W(110) bonded to LaScO$_{3}$(100) / r²SCAN+rVV10 / separation between the metal and substrate slabs: 1.61 Å
wurtzite zinc monoselenide (P6$_{3}$mc, No. 186), -3% biaxial strain in the (10-10) plane / PBEsol / theoretical E$_{gap}$: 1.33 eV; vs observed: unstrained ZnSe (wurtzite, P63mc): band gap = 2.8 eV
CaV(BO3)2 (P-1) / HSE06 / largest sphere-integrated V moment magnitude: 0.81 μ_B
TlGaSSe (C2/m), -3% uniaxial strain along [100] / r²SCAN+rVV10 / energy relative to the unstrained structure: 2.998 meV/atom / uniaxial stress (tension positive): -1.194 GPa
Ge2Sn3ZnO6 (P4mm), at 1 GPa / r²SCAN / harmonic mean of the directional hole effective masses: 1.464 m0
Ba$_{2}$TiO$_{4}$ (dibarium titanate) (I4/mmm, No. 139), n-type conduction / HSE06+SOC / thermopower at 900 K for a doping level of 1e+18 cm⁻³: -635 μV/K / thermopower at 900 K for a doping level of 1e+19 cm⁻³: -437 μV/K / thermopower at 900 K for a doping level of 1e+20 cm⁻³: -239 μV/K / thermopower at 900 K for a doping level of 1e+21 cm⁻³: -61 μV/K
Hf$_{5}$TiN$_{6}$(131) surface (C2/m, No. 12), terminated by Hf$_{5}$TiN$_{6}$ over Hf$_{5}$TiN$_{6}$ / r²SCAN / mean of the two principal surface stresses (tension positive): 4.5 N/m
In$_{2}$NbS$_{2}$ (P6$_{3}$/mmc, No. 194) / r²SCAN / lowest principal plasma energy: 1.52 eV / intermediate principal plasma energy normalized to the largest: 1 / solar absorption efficiency of a flat surface: 37 % / visible light transmittance of a film 10 nm thick: 38 % / plasmonic FOM (−Re ε/Im ε) at 633 nm: 0.36 / power reflection coefficient at 633 nm: 65 %
Fe(BF$_{4}$)$_{3}$ (P6$_{3}$/m, No. 176) / HSE06 / largest sphere-integrated Fe moment magnitude: 4.21 μ_B
Nb12InSn3 (Pmmm), (010) surface / r²SCAN / surface formation energy: 2.04 J m⁻²
In$_{2}$HfI$_{4}$Br$_{2}$ (C2/m, No. 12) / r²SCAN+rVV10 / hole mass 3° off the c-axis: 0.51 m0 / hole effective mass along the b axis: 1.1 m0 / hole effective mass m$_{h}$* at 3° from the (100) normal: 1.4 m0
Y2Ga3Si2 (C2/m) / r²SCAN / elastic stiffness constant C$_{46}$: 0.9 GPa